hcp Re (P63/mmc), -2.4% biaxial strain in the (0001) plane by PET-OMAD-S (machine-learned potential) => elastic strain energy 28.91 meV/atom, average in-plane stress (σxx + σyy)/2 (tensile > 0) -15.58 GPa
Hf2ZrNbN4 (I-4m2) by SevenNet-l3i5 (machine-learned potential) => formation energy from the elements -1.58 eV atom⁻¹
NaPb2Sn (P4/mmm) by r2SCAN+rVV10 => formation energy from the elements -0.12 eV atom⁻¹
RbSc(SO4)2 (C2/m) by r2SCAN, of the electrons alone, at long wavelengths => optical anisotropy Δn 0.054, refractive index n 1.588; vs measured: RbSc(SO4)2 (phase not stated): refractive index 1.549 (single crystal, at 589 nm, least principal value)